{"compound": "RaGe6N8", "space_group": "Imm2", "method": "r²SCAN", "hydrostatic bulk modulus [GPa]": 133}
{"compound": "cubic BAs", "space_group": "F-43m", "method": "r²SCAN", "Frohlich mass (hole) [m_e]": 0.34, "Frohlich mass (electron) [m_e]": 0.33}